Calculated properties

When germanium monoselenide (I4/m, no. 87) is calculated with r2SCAN+rVV10, the formation energy is -0.1 eV per atom. Measurements on GeSe (Pnma) find a formation enthalpy of -50.3 kJ/mol, or -0.26066 eV/atom (298.15 K).

When TiNb₂C₂ (R3̄m, no. 166) is calculated with r2SCAN, the formation energy is -0.8 eV per atom.

When wurtzite mercuric telluride is calculated with SCAN+rVV10, the formation energy is -0.1 eV per atom. Experimentally, HgTe (F-43m) has a formation enthalpy of -7.6 kcal/mol (298 K).

We ran r2SCAN+rVV10 on C₁₀H₁₅NO₂S (P2₁, no. 4) and found that its formation energy is -0.2 eV per atom.

We ran r2SCAN on Na₂Pb₂MgO₆ (C2/m, no. 12) and found that its formation energy is -1.6 eV per atom.

When BaMg2SeS2 (Immm) is calculated with PET-OMat-S+D3(BJ) (machine-learned potential), the formation energy is -1.7 eV per atom.

When K₂PbThS₄ (P2/m, no. 10) is calculated with r2SCAN+rVV10, the formation energy is -1.7 eV per atom.

When HfZrAuZn (Amm2, no. 38) is calculated with r2SCAN, the formation energy is -0.4 eV per atom.

When NdBrCl2 (P21/m) is calculated with r2SCAN+rVV10, the formation energy is -2.6 eV per atom.

When chromium trifluoride (R3̄c, no. 167) is calculated with r2SCAN+U, the formation energy is -3.0 eV per atom. Measurements on it find a formation enthalpy of -1159 kJ/mol (hexagonal, 298 K).

When ErGeH (Cmcm, no. 63) is calculated with r2SCAN+rVV10, the formation energy is -0.8 eV per atom.

When AlCrTaO₆ (P4₂nm, no. 102) is calculated with r2SCAN+U, the formation energy is -2.8 eV per atom.

When L12 Pt3In (Pm-3m) is calculated with BEEF-vdW, the formation energy is -0.4 eV per atom.

When CsYZnS₃ (Cmcm, no. 63) is calculated with PBEsol, the formation energy is -1.6 eV per atom.

We ran PBEsol on BaFeTeO₆ (P312, no. 149) and found that its formation energy is -1.7 eV per atom.

We ran r2SCAN on AgAu₅Sn (C2/c, no. 15) and found that its formation energy is 0.0 eV per atom.

We ran r2SCAN on Zr₄As₅ (R3̄m, no. 166) and found that its formation energy is -1.1 eV per atom.

When AgAlSe2 (R-3m) is calculated with PBEsol, the formation energy is -0.5 eV per atom.

When Rb3ScPa2Te6 (C2/m) is calculated with r2SCAN+rVV10, the formation energy is -1.2 eV per atom.

We ran r2SCAN+rVV10 on TmHI₂ (R3m, no. 160) and found that its formation energy is -1.4 eV per atom.

We ran r2SCAN on a disordered solid solution of Nb₀.₇₅Sc₀.₂₅B₂ (P6/mmm, no. 191) and found that its formation energy is -0.9 eV per atom.

We ran r2SCAN on Nb₄Al₄Si₇C₁₄ (P3m1, no. 156) and found that its formation energy is -0.3 eV per atom.

When lithium stannate (Cmmm, no. 65) is calculated with PBEsol, the formation energy is -1.9 eV per atom.

When YPt₂Au (I4̄m2, no. 119) is calculated with r2SCAN, the formation energy is -0.9 eV per atom.

We ran PBEsol on YDS (Fd3̄m, no. 227) and found that its formation energy is -3.3 eV per atom.

When Y₅NiRh₄ (P4/mmm, no. 123) is calculated with r2SCAN, the formation energy is -0.8 eV per atom.

We ran rev-vdW-DF2 on Dy2(CN2)3 (C2/m) and found that its formation energy is -0.9 eV per atom.

When PuSn₄Te₅ (I4/mmm, no. 139) is calculated with r2SCAN+rVV10, the formation energy is -0.5 eV per atom.

When Sc8RhGa3 (P63mc) is calculated with r2SCAN, the formation energy is -0.6 eV per atom.

When YSb₃Se₆ (P2₁/m, no. 11) is calculated with r2SCAN+rVV10, the formation energy is -0.8 eV per atom.

When Ag₂Zn₂ThSiO₄(AsO₄)₂ (C2/c, no. 15) is calculated with r2SCAN, the formation energy is -1.9 eV per atom.

We ran PBEsol on CuAg2VTe4 (P-42m) and found that its formation energy is -0.1 eV per atom.